First-principles data

double perovskite barium indium niobate
functional: r²SCAN (on a learned potential's structures, which DFT didn't relax again where its forces were small, with any size correction from that potential's own relaxations)
hydrogen interstitial migration energy for three-dimensional diffusion: 0.454 eV